Calculated properties

crystal & case & method & median free path of the heat carriers [nm] & median group velocity of heat-carrying phonons [km/s] & median phonon scattering time for heat-carrying modes [ps] \\
\hline
monoclinic silicon arsenide & at a temperature of 300 K & r2SCAN+rVV10 & 140 & 2.5 & 47 \\